Q: What does r2SCAN meta-GGA give for Hf2In3 [P4/m]?
A: The hull distance is 3 meV/atom, the cohesive energy of the solid is 4.24 eV atom⁻¹, the density of states at the Fermi level is 0.47 per eV per atom, the γ_bare is 5.60 mJ/(mol K²), the theoretical density is 10.77 g/cm^3 and the formation enthalpy with spin-orbit coupling is -0.254 eV atom⁻¹.